DFT results

r2SCAN shifted to the HSE06 gap run on SnBi2CaO6 [R3, rhombohedral] finished: static index of refraction (electronic only) = 2.20, electronic contribution to the dielectric constant = 4.86, RI at 589 nm = 2.29, static electronic birefringence = 0.041, birefringence at 589 nm = 0.052, V_d = 20
HSE06 + spin-orbit coupling run on Sr2Sb2O2Se3 [C2/m, monoclinic], holes finished: maximum power factor per unit relaxation time (PF/τ) for Seebeck magnitudes ≥ 100 μV/K at 300 K = 4.5 ×10¹⁰ W/(m K² s), maximum power factor per unit relaxation time (PF/τ) for Seebeck magnitudes ≥ 100 μV/K at 600 K = 25 ×10¹⁰ W/(m K² s)
r2SCAN run on CaCs2P2O6 [R-3m, rhombohedral] finished: energy offset between the first and second valence bands = 0.62 eV
r2SCAN + spin-orbit coupling run on La4N2S3 [Pnnm] finished: undoped electrical conductivity over relaxation time along the a axis at 900 K = 0.0018 ×10¹⁸ per Ω m s, σ_b/τ (undoped, 900 K) = 0.00048 ×10¹⁸ per Ω m s, σ_c/τ (undoped, 900 K) = 0.0015 ×10¹⁸ per Ω m s
r2SCAN+rVV10 run on AlKRb2P2 [Ibam, orthorhombic] finished: rigidity modulus = 13.6 GPa, Young's modulus E = 33.8 GPa, Poisson's ratio σ = 0.24, calculated density = 2.78 g/cm³, K = 21.2 GPa, universal anisotropy index (5G_V/G_R + K_V/K_R − 6) = 0.50
r2SCAN+rVV10 run on Cu3P4S3I3 [Pnma, orthorhombic] finished: rigidity modulus = 12 GPa, Young's modulus E = 30 GPa
r2SCAN run on Cd4MgO5 [I4/mmm, tetragonal] finished: rigidity modulus = 59.2 GPa, Young's modulus E = 157 GPa, Poisson's ratio σ = 0.33, calculated density = 7.39 g/cm³, K = 150 GPa, universal anisotropy index (5G_V/G_R + K_V/K_R − 6) = 0.00
PBEsol+D3 run on GaLaAgCa [F-43m, cubic] finished: softest optical mode frequency at q = 0 (negative if unstable) = 82.17 cm^-1
r2SCAN + spin-orbit coupling run on CdBeS2 [I-42d], holes finished: thermoelectric power at 300 K and a carrier density of 1e+18 cm⁻³ = 527 μV K⁻¹, thermoelectric power at 300 K and a carrier density of 1e+19 cm⁻³ = 336 μV K⁻¹, thermoelectric power at 300 K and a carrier density of 1e+20 cm⁻³ = 182 μV K⁻¹, thermoelectric power at 300 K and a carrier density of 1e+21 cm⁻³ = 81 μV K⁻¹
HSE06 run on ScAsSe [Pnma], (001) surface, 18.1 Å film finished: surface electron affinity χ = 4.47 eV
r2SCAN run on LaFeCo [Imma] finished: rigidity modulus = 23 GPa, Young's modulus E = 62 GPa
r2SCAN run on rhombohedral C3S [R3m, rhombohedral] finished: hull distance = 64 meV/atom, cohesive energy per atom = 6.03 eV per atom, calculated density = 3.05 g/cm³; vs lab value: density 3.02 g/cm³ (hatrurite)
HSE06+D3(BJ) run on PtHf2S6 [R-3, rhombohedral], pressurized to 2 GPa finished: theoretical energy band gap = 1.95 eV
r2SCAN run on Li2Au [I4_1/amd, tetragonal] finished: enthalpy of formation = -0.45 eV per atom
r2SCAN run on Cu2OSe [Cmcm, orthorhombic] finished: enthalpy of formation = -0.40 eV per atom
r2SCAN run on Zn3Ti2Zr3 [Immm, orthorhombic] finished: elastic constant C11 = 147 GPa, elastic constant C12 = 111 GPa, elastic constant C13 = 76.1 GPa, elastic constant C22 = 190 GPa, elastic constant C23 = 43.0 GPa, elastic constant C33 = 200 GPa